Computed values

Calculations on the (112) surface of Hf4CuSi4 [C2/m] (ending in Si over HfSi) with r2SCAN yield a tensile surface stress averaged over directions of 2.2 N/m.

Calculations on SrMg3Au [P21/m] with r2SCAN yield a bulk modulus of 37 GPa.

Calculations on CeAgNSe [P4/nmm] with r2SCAN yield a hole mass (in the ab plane) of 0.49 m_e and a hole mass (along c) of 0.65 m_e.

With HSE06, we obtain for Ba2InO3Cl [P4/nmm, tetragonal] a calculated band gap of 3.5 eV.

Calculations on intermetallic MgLi5 [P-62m, hexagonal] (at the lattice parameters of MgSn5) with r2SCAN yield a calculated band gap of 0.0 eV.

With r2SCAN, we obtain for Bi2MoO6 [P42/mnm] a calculated least direct gap of 1.31 eV and a calculated band gap with spin-orbit coupling of 0.90 eV. As measured, Bi2MoO6 (Pca21) has a band gap of 2.8 eV.

Calculations on intermetallic Sc2Ga3 [Fdd2, orthorhombic] with r2SCAN yield a shear modulus of 53.3 GPa, a Young's modulus of 133 GPa, a Poisson ratio of 0.25, a density of 5.43 g/cm³, a hydrostatic bulk modulus of 88.8 GPa and a universal anisotropy index of 0.11.

With r²SCAN shifted to the HSE06 gap, we obtain for Li2TaN2F [Pmmn] a refractive index at 589 nm (along a) of 2.77, a refractive index at 589 nm (along b) of 2.70 and a refractive index at 589 nm (along c) of 2.29.

Calculations on H in an interstitial position (H_i) in AgMoO2(PO4) [P2_1/c, monoclinic] with r²SCAN with HSE06 band edges (remark: further charges may be stable) yield a unpaired electrons (charge +1) of 0.00 and a unpaired electrons (charge 0) of 1.

Calculations on Al3BN2P2 [P-4m2, tetragonal] with rSCAN (remark: doubtful: it includes the strain energy of another functional's geometry) yield an energy of formation of -0.9 eV/atom.

With SevenNet-l3i5 (machine-learned potential), we obtain for ZnGeO3 [Amm2, orthorhombic] a volume of 15 Å³/atom.

Calculations on LaMoN3 (lanthanum molybdenum nitride) [C2/c, monoclinic] with HSE06 yield a calculated band gap of 3.1 eV.

With r²SCAN+rVV10, we obtain for P21/c MoO2(010) on P21/c La2SiO5(010) a shortest distance across of 1.91 Å and an interface dipole of 2.13 eV.

With r2SCAN, we obtain for Mg3ReH7 (magnesium rhenium hydride) [P6_3/mmc, hexagonal] an energy of formation of -0.3 eV/atom.

With r2SCAN, we obtain for Ba2BiCu3O6 (barium bismuth copper oxide) [P4/mmm, tetragonal] a shear modulus of 43.4 GPa, a Young's modulus of 114 GPa, a Poisson ratio of 0.31, a density of 7.06 g/cm³, a hydrostatic bulk modulus of 94.1 GPa and a universal anisotropy index of 1.2.

With r²SCAN+rVV10, we obtain for La3HgBr3 (lanthanum mercury bromide) [Pm-3m, cubic] a bulk modulus of 48 GPa.

Calculations on Li4Pr3Ge4 [Immm] with r2SCAN yield an electron phonon coupling lambda of 0.27, a three lowest branches share of lambda of 11 %, a superconducting temperature without 4f moments of 0.00 K, a superconducting temperature anisotropic without 4f moments of 0.00 K, a Sommerfeld coefficient with phonon enhancement of 7.7 mJ/(K² mol of formula units) and a states of both spins at Fermi level of 0.23 per eV per atom.

With r2SCAN, we obtain for intermetallic Co3Ni5 [Cmmm, orthorhombic] an energy of formation of 0.0 eV/atom.

With r2SCAN, we obtain for YOF [P2_1/m, monoclinic] (temperature: 300) a lattice thermal conductivity along c at 300 K by the Boltzmann equation in r2SCAN of 11.21 W/(m K).

Calculations on Sn3S [Pmm2] with r²SCAN+rVV10 yield a colour CIELAB (L*) of 80, a colour CIELAB (a*) of 1, a colour CIELAB (b*) of -2 and a colour CIELAB (C*) of 2.

Calculations on A15 Mo3Sn [Pm-3n, cubic] with PBEsol yield an electron-phonon coupling constant λ of 0.444 and an electrons' mean free path at 300 K of 5.840 nm.

With HSE06 + spin-orbit coupling, we obtain for electron transport in MgGa2SiAs4 [I-42m, tetragonal] a Seebeck coefficient at 300 K (doping 1e+18 per cm³) of -316 μV/K, a Seebeck coefficient at 300 K (doping 1e+19 per cm³) of -158 μV/K and a Seebeck coefficient at 300 K (doping 1e+20 per cm³) of -52 μV/K.

With PBEsol, we obtain for Chevrel-phase BaMo6S8 a density of 5.71 g/cm³, an energy above competing phases of 2 meV/atom and a states at Fermi level of 0.66 per eV per atom.

With r²SCAN+U, we obtain for CeCmV2O8 [I-4m2, tetragonal] an electron density of states mass of 0.64 m_e, an effective density of conduction states at 300 K of 1.3e+19 per cm³, a distance to the next conduction band of its spin of 0.66 eV, a distance to the conduction bottom of the other spin of 0.19 eV, a hole mass of 19 m_e and a hole density of states mass of 16 m_e.